cubic LiPt2Al [Fm-3m], (100) facet | r²SCAN+rVV10 | vacuum work function 3.63 eV
TaWS2Se2, sheet | PBE (remark: doubtful) | vacuum work function 4.91 eV
InBiPBr, isolated sheet, double layer, interlayer rotation 180°, Bi at the P top site | r²SCAN+D3(BJ) (remark: doubtful) | vacuum work function 5.05 eV
Ca2Pd3Ga [R-3m], (10-11) surface | r²SCAN | vacuum work function 2.80 eV
cubic BiNiSe [P213], (100) facet | r²SCAN+rVV10 | vacuum work function 4.44 eV
Ti2AlC MAX phase [P63/mmc], (11-20) surface, 4.6 Å film | PBE | vacuum work function 3.74 eV
hexagonal BaPt [P63/mmc], (10-10) facet | r²SCAN+rVV10 | vacuum work function 1.98 eV
orthorhombic CoWP [Pnma], (001) facet, 10.0 Å thick film | r²SCAN | vacuum work function 4.32 eV
tetragonal CsPt5GaBi2 [P4/mmm], (001) facet | r²SCAN+rVV10 | vacuum work function 1.74 eV
orthorhombic Co3Cu2 [Immm], (001) facet, 19.0 Å thick film | vdW-DF-cx | vacuum work function 4.33 eV
cubic LiY2Ru [Fm-3m], (210) facet | r²SCAN+rVV10 | vacuum work function 3.07 eV
orthorhombic CoCuGe2 [Pmn21], (100) facet, 5.3 Å thick film | PBE | vacuum work function 4.32 eV